Simulation summary

r²SCAN+rVV10 run on monoclinic PtGeSeS2 (#12), at 300 K finished: ω at 50% κ_ph accumulation = 57 1/cm, ω at 90% κ_ph accumulation = 113 1/cm